DFT results

HSE06 run on NaTlMnCl4 (P2_1/m, No. 11) finished: sizes of the largest moments within atomic spheres (Mn) = 4.30 μB
HISS run on Na2In2OSe3 (C2, No. 5), constrained to the Na2Ga2OSe3 lattice finished: lowest optical phonon at the zone centre (negative if imaginary) = 62.18 cm⁻¹
HSE06 run on ordered SrLaAgSe2.5S0.5 (C2/m, No. 12) finished: calculated band gap = 1.85 eV
r2SCAN+rVV10 run on Bi2Ta3Se6 (P6_3/mcm, No. 193) finished: electrons per atom (filled shells, Se 4p) = 4.4, band centre from the Fermi level (filled shells, Se 4p) = -3.63 eV
r2SCAN run on SrYCuS3 (Pnma, No. 62), 300 K finished: median speed (heat carriers along the worst direction) = 2.0 km/s, median lifetime (heat carriers along the worst direction) = 13 ps
r2SCAN run on Eu2NiRhIn4 (Amm2) finished: net magnetic moment = 1.76 μB/atom
r2SCAN run on Ni2Pd3Cu (P4/mmm, No. 123) finished: states at the Fermi level per eV per atom of its element (Ni 3d) = 1.99, states at the Fermi level per eV per atom of its element (Pd 4d) = 0.65, states at the Fermi level per eV per atom of its element (Cu 3d) = 0.24
TASK run on ordered AgGaTe1.5Se0.5 (C2, No. 5) finished: calculated excess of the least direct gap over the band gap in TASK = 0.00 eV
AMSET without the carriers' screening of phonons (r2SCAN's bands fitted to HSE06's, with spin-orbit coupling) run on HgP2 (Pna2_1, No. 33), temperature: 300, bands: hse06, carriers: holes, doping: 19 finished: mobility of holes at 300 K by AMSET = 83 cm²/(V s), mobility of holes at 300 K by AMSET along the second-best axis = 97 cm²/(V s), share of polar phonons in the pure crystal's scattering of holes at 300 K = 97 %, rate at which polar phonons scatter holes in the pure crystal at 300 K = 40.0 per ps, mobility with 10¹⁹ holes per cm³ at 300 K by AMSET = 60 cm²/(V s), conductivity with 10¹⁹ holes per cm³ at 300 K by AMSET = 96 S/cm
r2SCAN+rVV10 run on Cs3AtO4 (Imm2, No. 44) finished: energy above hull = 33 meV/atom, density = 5.54 g/cm³, formation energy with spin-orbit coupling = -1.148 eV/atom
r2SCAN run on AuIn2S (R-3m, No. 166) finished: volume = 21.9 Å³/atom
r2SCAN's bands fitted to HSE06's (with spin-orbit coupling) run on Rb2SnP2 (Ibam, No. 72) finished: band gap of the bands used, in HSE06 with spin-orbit coupling = 2.08 eV
r2SCAN, for the best-conducting or the mean polarisation run on Nd6Zn5 (I4/mmm, No. 139) (remark: above a zero of ε1 at 1.30 eV that is too damped to count) finished: energy of the lowest plasmon for the best-conducting or the mean polarisation = 12.07 eV
r2SCAN run on GeSn2 (P3m1, No. 156), uniaxial strain ∥ [0001]: +4.5% finished: mean transverse strain = -0.922 %
r2SCAN run on MgIn4 (I4/m, No. 87) finished: quadrupole coupling size (In) = 50.7 MHz, highest NQR line (In) = 8.41 MHz
r2SCANh run on SrGe5Te6 (C2/m, No. 12) finished: calculated band gap = 1.19 eV
r2SCAN+rVV10 run on non-crystalline Al0.53Ba0.47Ox (remark: a learned potential made the glass) finished: density = 4.35 g/cm³
r2SCAN run on In5GaP5Bi (Pmm2, No. 25) finished: lowest optical phonon at the zone centre (negative if imaginary) = 20.70 cm⁻¹, mean lattice thermal conductivity at 300 K = 5.909 W/(m K), mean lattice thermal conductivity at 300 K with a single isotope of each element = 5.942 W/(m K)
r2SCAN+rVV10 with HSE06 band edges run on cubic CdTe(100)/tetragonal TeO2(101) stack finished: valence offset (film less substrate) = 2.11 eV, conduction offset (film less substrate) = -0.727 eV
r2SCAN+D3(BJ) run on PdGeSe4 (P2/m, No. 10) finished: calculated band gap = 0.00 eV
r2SCAN+D3(BJ)-ATM run on Au3Tl2InO6 (C2/m) finished: volume = 15.7 Å³/atom
r2SCAN run on ZrPtZn (Cmcm) finished: quadrupole coupling size (Zn) = 20.2 MHz, highest NQR line (Zn) = 5.94 MHz
r2SCAN+rVV10 run on RbKMgCl4 (I4mm, No. 107) finished: distance to the next valence band = 0.00 eV
HSE06 run on K4CdCl6 (R-3c), (10-11) surface, ending in Cl over 2 K, from the bulk band edges finished: surface electron affinity = 1.28 eV
r2SCAN+U run on RbMn(NO2)3 (R3, No. 146) finished: distance to the next valence band of its spin = 0.00 eV
HSE06 run on In3SbSeS (Cmcm, No. 63) finished: formation energy = -0.35 eV/atom
r2SCAN run on CaCo2Si2N (I4/mmm) finished: calculated band gap = 0.00 eV
r2SCAN run on Ba2ScIrO6 (Fm-3m, No. 225) finished: formation energy = -2.65 eV/atom
r2SCAN run on YAgTe2O8 (I-4) finished: field gradient Vzz (Ag) = 0.69 ×10²¹ V/m², field gradient's asymmetry (Ag) = 0.00, field gradient Vzz (Y) = -0.35 ×10²¹ V/m², field gradient's asymmetry (Y) = 0.00
r2SCAN+rVV10 run on CsLiAgCl3 (Cmcm, No. 63) finished: energy above hull = 23 meV/atom, cohesive energy = 3.28 eV/atom, density = 3.78 g/cm³
r2SCAN run on Ca2AlRuO6 (P4/mmm, No. 123) finished: mean electron effective mass = 1.90 m_e
r2SCAN+rVV10 run on Ba3OTe2 (Pnma, No. 62) finished: mean on site force constant (Ba) = 74 N/m, mean on site force constant (O) = 75 N/m, mean on site force constant (Te) = 56 N/m